Formula	Space group	Method	Remark	Result
ordered Mg$_{0.25}$Cd$_{0.75}$Se	Amm2	WC	-	unit cell volume (16 atoms) 447.6 Å³
Ba$_2$AlTaO$_6$ (barium aluminum tantalate)	P4/mmm	r²SCAN	-	unit cell volume 128.7 Å³; number of atoms in the cell 10
strontium beryllium iodide (SrBeI$_4$)	Pnma	r2SCAN+rVV10	-	unit cell volume (24 atoms) 911.0 Å³
Ta5Ni	P4/mmm	EAM (force field)	-	unit cell volume (6 atoms) 100.2 Å³
lithium scandium arsenide (LiScAs)	P6$_3$/mmc	r²SCAN	-	unit cell volume (6 atoms) 98.70 Å³
VMnFeGa	F-43m	r²SCAN	doubtful	unit cell volume (16 atoms) 212.8 Å³
calcium cobalt hydride (Ca$_3$Co$_2$H$_{12}$)	P$\bar{3}$m1	r²SCAN	-	unit cell volume 154.4 Å³; number of atoms in the cell 17
C$_3$CoP$_3$Sr$_3$	P6$_3$/m	r2SCAN+rVV10	-	unit cell volume (Z = 2) 441.5 Å³
GeIr$_2$PY	I4mm	HISS	-	unit cell volume (10 atoms) 161.3 Å³
UPdIn	P-62m	MACE-MPA-0 (machine-learned potential)	-	unit cell volume (Z = 3) 197.3 Å³
intermetallic TaCoOsBe	F$\bar{4}$3m	r²SCAN	-	unit cell volume (Z = 4) 206.2 Å³; volume per atom 12.89 Å³
barium lithium nickel fluoride (BaLiNiF$_6$)	C2	PBEsol	-	unit cell volume (18 atoms) 254.7 Å³; volume per atom 14.15 Å³